Calculated properties

r²SCAN predicts that mullite-type Al8O18B4 has a second-order elastic constant C46 of 2.6 GPa. r²SCAN gives MnNbGe (space group P-62m) a second-order elastic constant C11 of 260 GPa, a second-order elastic constant C12 of 82.3 GPa, a second-order elastic constant C13 of 116 GPa, a second-order elastic constant C33 of 224 GPa and a second-order elastic constant C44 of 119 GPa. r²SCAN predicts that IrSr4 (space group Fdd2) has a second-order elastic constant C11 of 34.7 GPa, a second-order elastic constant C12 of 11.4 GPa, a second-order elastic constant C13 of 8.7 GPa, a second-order elastic constant C22 of 32.4 GPa, a second-order elastic constant C23 of 12.6 GPa and a second-order elastic constant C33 of 25.9 GPa. r2SCAN+U predicts that BaMnV2O8 (space group C2/m) has a second-order elastic constant C44 of 40.1 GPa, a second-order elastic constant C55 of 29.9 GPa, a second-order elastic constant C66 of 36.1 GPa, a second-order elastic constant C15 of -18.9 GPa, a second-order elastic constant C25 of -10.3 GPa and a second-order elastic constant C35 of -9.2 GPa. r²SCAN gives monoclinic CuF2 a second-order elastic constant C11 of 110 GPa, a second-order elastic constant C12 of 66.7 GPa, a second-order elastic constant C13 of 74.0 GPa, a second-order elastic constant C22 of 108 GPa, a second-order elastic constant C23 of 81.6 GPa and a second-order elastic constant C33 of 127 GPa. r²SCAN gives MgCa2AsP (space group Cmc2_1) a second-order elastic constant C44 of 33.6 GPa, a second-order elastic constant C55 of 41.6 GPa and a second-order elastic constant C66 of 38.0 GPa. r2SCAN+rVV10 predicts that C8H12Br2Se (space group C2/c) has a second-order elastic constant C11 of 26.1 GPa, a second-order elastic constant C12 of 10.4 GPa, a second-order elastic constant C13 of 8.2 GPa, a second-order elastic constant C22 of 24.0 GPa, a second-order elastic constant C23 of 7.9 GPa and a second-order elastic constant C33 of 17.1 GPa. r²SCAN predicts that WYN3 (space group R3c) has a second-order elastic constant C11 of 386 GPa, a second-order elastic constant C12 of 182 GPa, a second-order elastic constant C13 of 100 GPa, a second-order elastic constant C33 of 213 GPa, a second-order elastic constant C44 of 24.4 GPa and a second-order elastic constant C14 of 51.6 GPa. r²SCAN predicts that Zn3Ni2Hf2 (space group C2/m) has a second-order elastic constant C46 of -7.3 GPa. r²SCAN predicts that Ga2Zr2Mg (space group P4/mbm) has a second-order elastic constant C11 of 177 GPa, a second-order elastic constant C12 of 47.4 GPa, a second-order elastic constant C13 of 88.5 GPa, a second-order elastic constant C33 of 141 GPa, a second-order elastic constant C44 of 108 GPa and a second-order elastic constant C66 of 92.2 GPa. r²SCAN predicts that CoFe14Si (space group Cmmm) has a second-order elastic constant C44 of 46.0 GPa, a second-order elastic constant C55 of 109 GPa and a second-order elastic constant C66 of 118 GPa. r2SCAN+rVV10 predicts that C3H9N9O2 (space group P2_1) has a second-order elastic constant C44 of 16.2 GPa, a second-order elastic constant C55 of 5.4 GPa, a second-order elastic constant C66 of 6.7 GPa, a second-order elastic constant C15 of 1.0 GPa, a second-order elastic constant C25 of 0.0 GPa and a second-order elastic constant C35 of 10.5 GPa. r²SCAN predicts that In3Sr2Ba3 (space group Immm) has a second-order elastic constant C44 of 9.0 GPa, a second-order elastic constant C55 of 18.4 GPa and a second-order elastic constant C66 of 16.3 GPa. r2SCAN+rVV10 gives Hg3Te2S (space group Imm2) a second-order elastic constant C44 of 20.1 GPa, a second-order elastic constant C55 of 18.0 GPa and a second-order elastic constant C66 of 7.4 GPa. r²SCAN predicts that Sn3Pd2RhY2La (space group Amm2) has a second-order elastic constant C44 of 48.5 GPa, a second-order elastic constant C55 of 57.7 GPa and a second-order elastic constant C66 of 40.1 GPa. r2SCAN+rVV10 predicts that C16H11OCl (space group P1) has a second-order elastic constant C11 of 16.1 GPa, a second-order elastic constant C12 of 7.2 GPa, a second-order elastic constant C13 of 7.1 GPa, a second-order elastic constant C22 of 25.1 GPa, a second-order elastic constant C23 of 10.7 GPa and a second-order elastic constant C33 of 23.9 GPa.